orthorhombic Ni3Cu3Ga2 (Pmmm) was studied in DFT-PBEsol, where its cell volume (8 atoms) equals 91.28 Å³. Within MS-PBEl, chalcopyrite magnesium silicon diphosphide is found to have a cell volume (16 atoms) of 337.9 Å³. hexagonal Ca3CuGa3Sn2 (P-62m) was studied in PET-MAD-S 1.6 (machine-learned potential), where its cell volume (Z = 1) equals 204.4 Å³. Within DFT-r2SCAN, orthorhombic dipotassium telluride (Fddd) is found to have a cell volume (24 atoms) of 905.3 Å³ and a volume per atom of 37.72 Å³. Within r2SCAN+U, SrNiTi2O6 (R3) is found to have a cell volume (hexagonal axes, Z = 3) of 342.3 Å³ and a volume per atom of 11.41 Å³. Within r2SCAN+rVV10, triclinic Ag3SF (P1) is found to have a cell volume of 165.0 Å³ and a number of atoms in the cell of 10. tetragonal CaMnIrGe2 (I-4m2) was studied in DFT-r2SCAN, where its cell volume (10 atoms) equals 177.7 Å³. Within DFT-r2SCAN, KHBr2 (C2/c) is found to have a cell volume of 501.8 Å³, a number of atoms in the cell of 16 and a volume per atom of 31.36 Å³.